First-principles data

[DFT-r2SCAN] La2Zn5Pb [Cmcm, orthorhombic]: 6s orbital population per Pb atom (occupied states) = 1.5, Pb 6s-band center vs. EF (occupied states) = -8.85 eV, 6p orbital population per Pb atom (occupied states) = 3.4, Pb 6p-band center vs. EF (occupied states) = -1.98 eV
[DFT-r2SCAN] KPt5 [P6/mmm, hexagonal]: (ρλ)_max (worst transport axis) = 12.2 ×10⁻¹⁶ Ω m²
[r2SCAN+rVV10 shifted to the HSE06 gap] BaCu2ZrSe4 [I222, orthorhombic]: index of refraction for a-polarized light (589 nm) = 2.96, refractive index along the b axis at 589 nm = 3.09, index of refraction for c-polarized light (589 nm) = 3.22
[DFT-r2SCAN] Ta3Mo2Ir [Cmmm, orthorhombic]: optical dielectric constant (real part, 633 nm) = 5.9, imaginary part of the dielectric constant at a wavelength of 633 nm = 39